With BLYP, we obtain for FePtNi (Imm2) a conventional cell volume of 81.89 Å³, a number of atoms in the cell of 6 and a volume per atom of 13.65 Å³.

With r2SCAN+SOC, we obtain for HfTi2AlB (P4/mmm) a cell volume (5 atoms) of 82.53 Å³ and a volume per atom of 16.51 Å³.

Calculations on Be6CdHgTe8 (F-43m) with DFT (PBEsol) yield a cell volume of 1598 Å³ and a number of formula units Z of 4.

Calculations on CsHgZn3As3 (Pmm2) with DFT (PBEsol) yield a unit cell volume (Z = 1) of 189.8 Å³.